| Compound | Symmetry | Theory | Result |
|---|---|---|---|
| orthorhombic KSb$_3$O$_4$Cl$_2$ | Amm2, No. 38 | HSE06 | calculated least direct gap 3.23 eV; calculated band gap with spin-orbit coupling 2.93 eV; calculated least direct gap with spin-orbit coupling 3.19 eV |
| Li4PbCrO6 | C2 | HSE06 | calculated least direct gap 2.74 eV; calculated band gap with spin-orbit coupling 2.70 eV |
| orthorhombic Th(CN$_2$)$_2$ | Fddd, No. 70 | HSE06 | calculated least direct gap 4.56 eV |
| TlPuI4 | C2/m | HSE06 | calculated least direct gap 2.31 eV |